DFT results

According to DFT-r2SCAN, monoclinic Ga2S3 (Cc) has a gallium phonon band centre of 180 cm⁻¹ and a sulfur phonon band centre of 263 cm⁻¹. According to r2SCAN+U, CoMg3O4 (#65) has a magnesium phonon band centre of 344 cm⁻¹, a cobalt phonon band centre of 220 cm⁻¹ and an oxygen phonon band centre of 435 cm⁻¹. According to DFT-r2SCAN, Sc3O2F5 (#62) has a scandium phonon band centre of 290 cm⁻¹, an oxygen phonon band centre of 466 cm⁻¹ and a fluorine phonon band centre of 307 cm⁻¹. According to DFT-r2SCAN, thiospinel Co2ZnS4 has a zinc phonon band centre of 158 cm⁻¹, a cobalt phonon band centre of 265 cm⁻¹ and a sulfur phonon band centre of 310 cm⁻¹.